Within r2SCAN+U, melilite-type Ba2FeGe2O7 (300 K) is found to have a cubic force at classical thermal amplitudes (% of harmonic) of 17, a 4ph percentage of the scattering rate of heat-carrying modes of 18 and a percent of lattice heat conduction due to interband phonon tunneling of 27.
F4 Rh1 (space group Fdd2) (600 K) was studied in DFT (r2SCAN), where its cubic force at classical thermal amplitudes (% of harmonic) equals 25, its 4ph percentage of the scattering rate of heat-carrying modes equals 21 and its percent of lattice heat conduction due to interband phonon tunneling equals 12.
Ba1 P10 (space group Cmc2_1) (300 K) was studied in DFT (r2SCAN), where its cubic force at classical thermal amplitudes (% of harmonic) equals 16, its 4ph percentage of the scattering rate of heat-carrying modes equals 11 and its percent of lattice heat conduction due to interband phonon tunneling equals 6.
As2 Cd1 Sr2 (space group Cmc2_1) (600 K) was studied in r2SCAN+rVV10, where its cubic force at classical thermal amplitudes (% of harmonic) equals 26, its 4ph percentage of the scattering rate of heat-carrying modes equals 9 and its percent of lattice heat conduction due to interband phonon tunneling equals 17.
Hg1 Se2 Zn1 (space group P-4m2) (300 K) was studied in r2SCAN+rVV10, where its cubic force at classical thermal amplitudes (% of harmonic) equals 23, its 4ph percentage of the scattering rate of heat-carrying modes equals 35 and its percent of lattice heat conduction due to interband phonon tunneling equals 7.
Au3 Lu3 Sb4 (space group I-43d) (300 K) was studied in DFT (r2SCAN), where its cubic force at classical thermal amplitudes (% of harmonic) equals 20, its 4ph percentage of the scattering rate of heat-carrying modes equals 6 and its percent of lattice heat conduction due to interband phonon tunneling equals 13.
MgGa2SiN4 (space group I-42m) (at 300 K) was studied in DFT (r2SCAN), where its cubic force at classical thermal amplitudes (% of harmonic) equals 13, its 4ph percentage of the scattering rate of heat-carrying modes equals 2 and its percent of lattice heat conduction due to interband phonon tunneling equals 0.00.
Cr5 Ge3 (space group I4/mcm) (600 K) was studied in DFT (r2SCAN), where its cubic force at classical thermal amplitudes (% of harmonic) equals 28, its 4ph percentage of the scattering rate of heat-carrying modes equals 17 and its percent of lattice heat conduction due to interband phonon tunneling equals 37.
Ba2 Bi2 Ca1 (space group Cmc2_1) (300 K) was studied in r2SCAN+rVV10, where its cubic force at classical thermal amplitudes (% of harmonic) equals 19, its 4ph percentage of the scattering rate of heat-carrying modes equals 8 and its percent of lattice heat conduction due to interband phonon tunneling equals 6.
Within r2SCAN+rVV10, Sr3P4 (space group Fdd2) (at 300 K) is found to have a cubic force at classical thermal amplitudes (% of harmonic) of 21, a 4ph percentage of the scattering rate of heat-carrying modes of 6 and a percent of lattice heat conduction due to interband phonon tunneling of 6.
Within r2SCAN+rVV10, As2 P6 Sr5 (space group C2/m) (300 K) is found to have a cubic force at classical thermal amplitudes (% of harmonic) of 18, a 4ph percentage of the scattering rate of heat-carrying modes of 9 and a percent of lattice heat conduction due to interband phonon tunneling of 4.
Within DFT (r2SCAN), rock-salt NbC (600 K) is found to have a cubic force at classical thermal amplitudes (% of harmonic) of 18, a 4ph percentage of the scattering rate of heat-carrying modes of 69 and a percent of lattice heat conduction due to interband phonon tunneling of 0.00.
Within DFT (r2SCAN), Li4RuH6 (space group R-3c) (at 300 K) is found to have a cubic force at classical thermal amplitudes (% of harmonic) of 20, a 4ph percentage of the scattering rate of heat-carrying modes of 17 and a percent of lattice heat conduction due to interband phonon tunneling of 12.
Within DFT (r2SCAN), AlNbO4 (space group Pbcn) (at 600 K) is found to have a cubic force at classical thermal amplitudes (% of harmonic) of 18, a 4ph percentage of the scattering rate of heat-carrying modes of 16 and a percent of lattice heat conduction due to interband phonon tunneling of 36.
Within r2SCAN+U, Ba2 Co1 Ge2 O7 (space group P-42_1m) (300 K) is found to have a cubic force at classical thermal amplitudes (% of harmonic) of 17, a 4ph percentage of the scattering rate of heat-carrying modes of 13 and a percent of lattice heat conduction due to interband phonon tunneling of 15.
Within r2SCAN+U, Cs2 O9 V4 (space group P4_2/m) (600 K) is found to have a cubic force at classical thermal amplitudes (% of harmonic) of 23, a 4ph percentage of the scattering rate of heat-carrying modes of 24 and a percent of lattice heat conduction due to interband phonon tunneling of 40.